Calculated properties

PbCdMnF₆ [P3̄1c]
functional: r2SCAN+U
average electron effective mass: 0.68 m₀

Ge2SeTe, sheet, -1.5% biaxial strain in its plane
functional: PET-OMAD-S (machine-learned potential)
strain energy per atom: 3.479 meV/atom
mean in-plane stress (σxx + σyy)/2 (negative in compression): -0.908 N/m

NbZn2Al [P4/mmm]
functional: LDA
enthalpy of formation: -0.31 eV per atom

P4/mmm NbRu(101) on P41212 MgAs4(103)
functional: r2SCAN+rVV10
remark: this method failed a lab check: work of separation
work of separation: 2.58 J/m^2

Na₂MnGeBr₆ [R3]
functional: r2SCAN+U+rVV10
Vzz at the Mn nucleus: 0.35 ×10²¹ V/m²
η of the EFG at Mn: 0.00
abs(CQ) for Mn: 2.76 MHz
highest NQR transition frequency for Mn: 0.829 MHz
Vzz at the Ge nucleus: -0.056 ×10²¹ V/m²
η of the EFG at Ge: 0.92

Sc2Mn3Ni [C2/m]
functional: r2SCAN
shear elastic modulus: 51.1 GPa
tensile modulus: 125 GPa
Poisson's ratio ν: 0.22
D_calc: 5.43 g/cm3
B: 74.1 GPa
universal anisotropy index A^U: 0.35

Au(001) on top of HfO₂(111) (baddeleyite structure)
functional: r2SCAN+rVV10
equilibrium interfacial distance d0: 2.03 Å

YZr₂Al [Cmcm]
functional: r2SCAN
n(Y 4d) per atom summed over filled states: 1.9
occupied Y 4d band center relative to the Fermi level: -1.19 eV
n(Zr 4d) per atom summed over filled states: 3.1
occupied Zr 4d band center relative to the Fermi level: -1.21 eV
n(Al 3p) per atom summed over filled states: 2.5
occupied Al 3p band center relative to the Fermi level: -1.37 eV